{"formula": "monoclinic Na2NiO4Rh", "sg": "P2/m", "xc": "r2SCAN+U", "E_above_hull [meV atom⁻¹]": 0.0, "N(EF) [per eV per atom]": 0.34, "γ_band [mJ/(mol K²)]": 6.40, "density [g/cc]": 5.39}
{"formula": "tetragonal AsB2Bi", "sg": "P-4m2", "xc": "r²SCAN", "S at 298.15 K [J/(mol K)]": 83.88}
{"formula": "orthorhombic B4CoGd", "sg": "Pbam", "xc": "r²SCAN", "E_above_hull [meV atom⁻¹]": 19, "cohesive energy per atom [eV atom⁻¹]": 6.14, "N(EF) [per eV per atom]": 0.05, "γ_band [mJ/(mol K²)]": 0.78, "density [g/cc]": 7.42}
{"formula": "tetragonal Ag4Ti3", "sg": "I4/mmm", "xc": "PBEsol+DMFT", "electronic specific-heat coefficient γ [mJ/(mol K²)]": 22.176}
{"formula": "monoclinic Ca2Mg3Pd2", "sg": "C2/m", "xc": "r²SCAN", "E_above_hull [meV atom⁻¹]": 8, "cohesive energy per atom [eV atom⁻¹]": 3.02, "N(EF) [per eV per atom]": 0.49, "γ_band [mJ/(mol K²)]": 8.12, "density [g/cc]": 3.81}
{"formula": "tetragonal LaNi2Si3", "sg": "I4/mmm", "xc": "r²SCAN", "E_above_hull [meV atom⁻¹]": 100, "cohesive energy per atom [eV atom⁻¹]": 5.16, "N(EF) [per eV per atom]": 0.51, "γ_band [mJ/(mol K²)]": 7.20, "density [g/cc]": 5.77}
{"formula": "tetragonal AlTiW6", "sg": "P4/mmm", "xc": "PBEsol+DMFT", "electronic specific-heat coefficient γ [mJ/(mol K²)]": 14.256}
{"formula": "trigonal CGe2NNb4", "sg": "P-3m1", "xc": "r²SCAN", "E_above_hull [meV atom⁻¹]": 86, "cohesive energy per atom [eV atom⁻¹]": 6.41, "N(EF) [per eV per atom]": 0.36, "γ_band [mJ/(mol K²)]": 6.72, "density [g/cc]": 7.91}
{"formula": "hexagonal Ni2SbSn(11-20) surface", "sg": "P-6m2", "case": "3.9 Å film", "xc": "PBEsol+DMFT", "electronic specific-heat coefficient γ [mJ/(mol K²)]": 4.012}
{"formula": "orthorhombic AuCaPdSr", "sg": "Amm2", "xc": "r²SCAN", "E_above_hull [meV atom⁻¹]": 13, "cohesive energy per atom [eV atom⁻¹]": 3.60, "N(EF) [per eV per atom]": 0.40, "γ_band [mJ/(mol K²)]": 3.80, "density [g/cc]": 6.80, "heat of formation with spin-orbit effects included [eV atom⁻¹]": -0.745}
{"formula": "tetragonal AgCoI4", "sg": "I-4", "xc": "r2SCAN+U+rVV10", "E_above_hull [meV atom⁻¹]": 80, "N(EF) [per eV per atom]": 0.79, "γ_band [mJ/(mol K²)]": 11.22, "density [g/cc]": 5.30, "heat of formation with spin-orbit effects included [eV atom⁻¹]": -0.151}
{"formula": "cubic AgBiPt", "sg": "F-43m", "xc": "r²SCAN", "E_above_hull [meV atom⁻¹]": 85, "cohesive energy per atom [eV atom⁻¹]": 3.71, "N(EF) [per eV per atom]": 0.39, "γ_band [mJ/(mol K²)]": 2.79, "density [g/cc]": 12.54, "heat of formation with spin-orbit effects included [eV atom⁻¹]": -0.005}
{"formula": "orthorhombic B3SiY2", "sg": "Fmmm", "xc": "r²SCAN", "E_above_hull [meV atom⁻¹]": 62, "cohesive energy per atom [eV atom⁻¹]": 5.94, "N(EF) [per eV per atom]": 0.25, "γ_band [mJ/(mol K²)]": 3.48, "density [g/cc]": 4.82}
{"formula": "tetragonal Al3CoRu2", "sg": "P4/mmm", "xc": "r²SCAN", "E_above_hull [meV atom⁻¹]": 22, "cohesive energy per atom [eV atom⁻¹]": 5.33, "N(EF) [per eV per atom]": 0.63, "γ_band [mJ/(mol K²)]": 8.94, "density [g/cc]": 7.44}
{"formula": "orthorhombic La7P2Zn", "sg": "Pmc2_1", "xc": "r2SCAN+rVV10", "E_above_hull [meV atom⁻¹]": 30, "cohesive energy per atom [eV atom⁻¹]": 4.61, "N(EF) [per eV per atom]": 0.70, "γ_band [mJ/(mol K²)]": 16.5, "density [g/cc]": 6.08}
{"formula": "cubic Co2GeHf", "sg": "Fm-3m", "xc": "r²SCAN", "E_above_hull [meV atom⁻¹]": 40, "cohesive energy per atom [eV atom⁻¹]": 5.36, "N(EF) [per eV per atom]": 0.17, "γ_band [mJ/(mol K²)]": 1.60, "density [g/cc]": 11.36, "heat of formation with spin-orbit effects included [eV atom⁻¹]": -0.435}
{"formula": "trigonal Al2C2La", "sg": "P-3m1", "xc": "r²SCAN", "E_above_hull [meV atom⁻¹]": 0.0, "cohesive energy per atom [eV atom⁻¹]": 5.62, "N(EF) [per eV per atom]": 0.22, "γ_band [mJ/(mol K²)]": 2.60, "density [g/cc]": 5.14}
{"formula": "monoclinic Ir2Mg3Sr2", "sg": "C2/m", "xc": "r²SCAN", "E_above_hull [meV atom⁻¹]": 31, "cohesive energy per atom [eV atom⁻¹]": 3.58, "N(EF) [per eV per atom]": 0.41, "γ_band [mJ/(mol K²)]": 6.79, "density [g/cc]": 6.33, "heat of formation with spin-orbit effects included [eV atom⁻¹]": -0.277}
{"formula": "tetragonal Hf2PdPt3", "sg": "P4mm", "xc": "r²SCAN", "E_above_hull [meV atom⁻¹]": 70, "cohesive energy per atom [eV atom⁻¹]": 6.70, "N(EF) [per eV per atom]": 0.55, "γ_band [mJ/(mol K²)]": 7.80, "density [g/cc]": 16.98, "heat of formation with spin-orbit effects included [eV atom⁻¹]": -1.029}
{"formula": "hexagonal B4Co3Ir3Sc2", "sg": "P6/mmm", "case": "1 + 1 superlattice", "xc": "PBEsol+DMFT", "electronic specific-heat coefficient γ [mJ/(mol K²)]": 28.16}
{"formula": "cubic trinickel aluminide (Ni3Al)", "sg": "Fm-3m", "xc": "PBEsol+DMFT", "electronic specific-heat coefficient γ [mJ/(mol K²)]": 7.204, "expt.": "Ni3Al (Cu3Au type, Pm-3m): Sommerfeld coefficient = 10.74 ×10⁻⁴ k_B/K per atom (zero field, fit with T^2 ln T spin-fluctuation term, heat capacity)"}
{"formula": "tetragonal Al5Co2PdTi2", "sg": "P4/mbm", "xc": "r²SCAN", "E_above_hull [meV atom⁻¹]": 106, "cohesive energy per atom [eV atom⁻¹]": 4.59, "N(EF) [per eV per atom]": 0.32, "γ_band [mJ/(mol K²)]": 7.6, "density [g/cc]": 5.31}
{"formula": "tetragonal CoHf5Mn4", "sg": "P4/mmm", "xc": "r²SCAN", "E_above_hull [meV atom⁻¹]": 109, "cohesive energy per atom [eV atom⁻¹]": 5.03, "N(EF) [per eV per atom]": 0.79, "γ_band [mJ/(mol K²)]": 18.5, "density [g/cc]": 11.72, "heat of formation with spin-orbit effects included [eV atom⁻¹]": -0.099}
{"formula": "tetragonal AlHfZr6", "sg": "P4/mmm", "xc": "r²SCAN", "E_above_hull [meV atom⁻¹]": 65, "cohesive energy per atom [eV atom⁻¹]": 5.61, "N(EF) [per eV per atom]": 1.18, "γ_band [mJ/(mol K²)]": 22.24, "density [g/cc]": 7.07, "heat of formation with spin-orbit effects included [eV atom⁻¹]": -0.103}